Calculated properties

La3Au4Si4 in Immm / r2SCAN / La 5d PDOS at EF (states/eV/La atom): 0.41 / La 4f PDOS at EF (states/eV/La atom): 0.046 / Au 5d PDOS at EF (states/eV/Au atom): 0.091 / Si 3p PDOS at EF (states/eV/Si atom): 0.22
RaOsO3 in P63/mmc / r2SCAN / Ra 6d PDOS at EF (states/eV/Ra atom): 0.027 / Os 5d PDOS at EF (states/eV/Os atom): 0.80 / O 2p PDOS at EF (states/eV/O atom): 0.12
La2TiPd9 in P4/mmm / r2SCAN / La 5d PDOS at EF (states/eV/La atom): 0.31 / La 4f PDOS at EF (states/eV/La atom): 0.033 / Ti 3d PDOS at EF (states/eV/Ti atom): 0.77 / Pd 4d PDOS at EF (states/eV/Pd atom): 0.050
Nb6Mn5Fe in Immm / r2SCAN / Nb 4d PDOS at EF (states/eV/Nb atom): 0.32 / Mn 3d PDOS at EF (states/eV/Mn atom): 0.36 / Fe 3d PDOS at EF (states/eV/Fe atom): 0.69
PdPtAu in C2/m / r2SCAN / Pd 4d PDOS at EF (states/eV/Pd atom): 0.95 / Pt 5d PDOS at EF (states/eV/Pt atom): 1.30 / Au 5d PDOS at EF (states/eV/Au atom): 0.26
Pd12Au6Al in R-3 / r2SCAN / Pd 4d PDOS at EF (states/eV/Pd atom): 0.98 / Au 5d PDOS at EF (states/eV/Au atom): 0.17 / Al 3p PDOS at EF (states/eV/Al atom): 0.16
K2Pd3Tl in R-3m / r2SCAN / Pd 4d PDOS at EF (states/eV/Pd atom): 0.15 / Tl 6s PDOS at EF (states/eV/Tl atom): 0.060 / Tl 6p PDOS at EF (states/eV/Tl atom): 0.58
Zr2MoIr in P4/mmm / r2SCAN / Zr 4d PDOS at EF (states/eV/Zr atom): 0.32 / Mo 4d PDOS at EF (states/eV/Mo atom): 1.21 / Ir 5d PDOS at EF (states/eV/Ir atom): 0.46
Mn2Ge in I4/mmm / r2SCAN / Mn 3d PDOS at EF (states/eV/Mn atom): 0.56 / Ge 4s PDOS at EF (states/eV/Ge atom): 0.009 / Ge 4p PDOS at EF (states/eV/Ge atom): 0.29
CaAu2In in Fm-3m / r2SCAN / Ca 3d PDOS at EF (states/eV/Ca atom): 0.31 / Au 5d PDOS at EF (states/eV/Au atom): 0.068 / In 5s PDOS at EF (states/eV/In atom): 0.080 / In 5p PDOS at EF (states/eV/In atom): 0.61
BaAg3Ge in I4mm / r2SCAN / Ba 5d PDOS at EF (states/eV/Ba atom): 0.50 / Ag 4d PDOS at EF (states/eV/Ag atom): 0.055 / Ge 4s PDOS at EF (states/eV/Ge atom): 0.073 / Ge 4p PDOS at EF (states/eV/Ge atom): 0.58
SrCaN in C2/m / r2SCAN+rVV10 / Sr 4d PDOS at EF (states/eV/Sr atom): 0.31 / Ca 3d PDOS at EF (states/eV/Ca atom): 0.14 / N 2p PDOS at EF (states/eV/N atom): 0.10
Sr3WN3 in P63/m / r2SCAN / Sr 4d PDOS at EF (states/eV/Sr atom): 0.19 / W 5d PDOS at EF (states/eV/W atom): 0.053 / N 2p PDOS at EF (states/eV/N atom): 0.020
La11Pd4Ag9 in Cmmm / r2SCAN / La 5d PDOS at EF (states/eV/La atom): 1.14 / La 4f PDOS at EF (states/eV/La atom): 0.12 / Pd 4d PDOS at EF (states/eV/Pd atom): 0.10 / Ag 4d PDOS at EF (states/eV/Ag atom): 0.058
VCrRuSi in F-43m / r2SCAN / V 3d PDOS at EF (states/eV/V atom): 0.30 / Cr 3d PDOS at EF (states/eV/Cr atom): 0.88 / Ru 4d PDOS at EF (states/eV/Ru atom): 0.38 / Si 3p PDOS at EF (states/eV/Si atom): 0.031
K2GdIrO6 in Fm-3m / r2SCAN / Gd 5d PDOS at EF (states/eV/Gd atom): 0.088 / Gd 4f PDOS at EF (states/eV/Gd atom): 0.041 / Ir 5d PDOS at EF (states/eV/Ir atom): 1.57 / O 2p PDOS at EF (states/eV/O atom): 0.45
Ca3AgGa3 in C2/m / r2SCAN / Ca 3d PDOS at EF (states/eV/Ca atom): 0.51 / Ag 4d PDOS at EF (states/eV/Ag atom): 0.079 / Ga 4s PDOS at EF (states/eV/Ga atom): 0.035 / Ga 4p PDOS at EF (states/eV/Ga atom): 0.93
VCrFe2 in Cmm2 / r2SCAN / V 3d PDOS at EF (states/eV/V atom): 0.69 / Cr 3d PDOS at EF (states/eV/Cr atom): 0.85 / Fe 3d PDOS at EF (states/eV/Fe atom): 0.47
Sc2CuSi2 in C2/m / r2SCAN / Sc 3d PDOS at EF (states/eV/Sc atom): 0.96 / Cu 3d PDOS at EF (states/eV/Cu atom): 0.10 / Si 3p PDOS at EF (states/eV/Si atom): 0.19
Mg3RuZn8 in P3m1 / r2SCAN / Ru 4d PDOS at EF (states/eV/Ru atom): 0.57 / Zn 3d PDOS at EF (states/eV/Zn atom): 0.004
Ba2Au6AlBi in R-3m / r2SCAN / Ba 5d PDOS at EF (states/eV/Ba atom): 0.42 / Au 5d PDOS at EF (states/eV/Au atom): 0.060 / Al 3p PDOS at EF (states/eV/Al atom): 0.43 / Bi 6s PDOS at EF (states/eV/Bi atom): 0.043 / Bi 6p PDOS at EF (states/eV/Bi atom): 0.54
Ba6Bi2PTe in P21/c / r2SCAN+rVV10 / Ba 5d PDOS at EF (states/eV/Ba atom): 0.34 / Bi 6s PDOS at EF (states/eV/Bi atom): 0.011 / Bi 6p PDOS at EF (states/eV/Bi atom): 0.067 / P 3p PDOS at EF (states/eV/P atom): 0.043 / Te 5s PDOS at EF (states/eV/Te atom): 0.008 / Te 5p PDOS at EF (states/eV/Te atom): 0.039
Ti2Co3Ge in P63/mmc / r2SCAN / Ti 3d PDOS at EF (states/eV/Ti atom): 0.96 / Co 3d PDOS at EF (states/eV/Co atom): 0.94 / Ge 4s PDOS at EF (states/eV/Ge atom): 0.017 / Ge 4p PDOS at EF (states/eV/Ge atom): 0.27
Ni5PtTe12 in C2/m / r2SCAN+rVV10 / Ni 3d PDOS at EF (states/eV/Ni atom): 0.48 / Pt 5d PDOS at EF (states/eV/Pt atom): 0.16 / Te 5s PDOS at EF (states/eV/Te atom): 0.019 / Te 5p PDOS at EF (states/eV/Te atom): 0.43